Computed values

At the DFT-r2SCAN level, Ca4ZnO5 (space group I4) shows an electron Frohlich coupling of 2.22, an electron polaron binding of 138 meV, an electron polaron mass of 0.68 m_e and a mean longitudinal polar phonon of 60 meV. At the r2SCAN+U level, CuCoO2 delafossite shows an electron Frohlich coupling of 0.197, an electron polaron binding of 15 meV, an electron polaron mass of 0.87 m_e and a mean longitudinal polar phonon of 78 meV. At the r2SCAN+rVV10 and r2SCAN level, scandium thiophosphate (ScPS4) (space group P-1) shows an electron Frohlich coupling of 1.24, an electron polaron binding of 51 meV, an electron polaron mass of 1.4 m_e, a hole Frohlich coupling of 1.37, a hole polaron binding of 57 meV and a hole polaron mass of 1.7 m_e. According to DFT-r2SCAN, ZnBeSe2 (space group Pna21) has an electron Frohlich coupling of 0.435, an electron polaron binding of 18 meV, an electron polaron mass of 0.22 m_e, a hole Frohlich coupling of 0.848, a hole polaron binding of 34 meV and a hole polaron mass of 0.98 m_e. At the DFT-r2SCAN level, Cu3PSe3S (space group Cm) shows an electron Frohlich coupling of 0.131, an electron polaron binding of 3.9 meV, an electron polaron mass of 0.39 m_e, a hole Frohlich coupling of 0.155, a hole polaron binding of 4.5 meV and a mean longitudinal polar phonon of 29 meV. According to DFT-r2SCAN, ZnPtTeO6 (space group P42nm) has an electron Frohlich coupling of 0.769, an electron polaron binding of 50 meV, an electron polaron mass of 0.54 m_e, a hole Frohlich coupling of 2.68, a hole polaron binding of 178 meV and a hole polaron mass of 8.8 m_e. According to DFT-r2SCAN, Ga2Al2GeO8 (space group C2/m) has an electron Frohlich coupling of 1.46, an electron polaron binding of 129 meV, an electron polaron mass of 0.48 m_e, a hole Frohlich coupling of 5.25, a hole polaron binding of 492 meV and a mean longitudinal polar phonon of 86 meV. According to r2SCAN+rVV10 and r2SCAN, CaYBiSe4 (space group P2/m) has an electron Frohlich coupling of 1.54, an electron polaron binding of 38 meV, an electron polaron mass of 0.69 m_e, a hole Frohlich coupling of 1.42, a hole polaron binding of 34 meV and a hole polaron mass of 0.57 m_e.